First-principles data

V4Ge2C (space group Pbam) by r2SCAN -> density 6.69 g/cm³, energy above the lowest-energy combination of other phases 47 meV/atom, cohesion energy 5.33 eV atom⁻¹, N(E_F) 0.59 per eV per atom
Li3Be2(PO4)F4 (space group I-4) by r2SCAN -> density 2.46 g/cm³, energy above the lowest-energy combination of other phases 23 meV/atom, cohesion energy 5.18 eV atom⁻¹